formula, symmetry, case, functional, remark, substitution energy E_sub [eV]
Ca2SbAt, R-3m, "S substituting for At, 1 in 7", PET-MAD-S 1.6 (machine-learned potential), -, -0.07
tetragonal silver copper phosphide (AgCu₅P), P4/mmm, "tellurium substitutional on phosphorus, substitution level 1/4", vdW-DF2, doubtful: it includes the strain energy of another functional's geometry, 0.90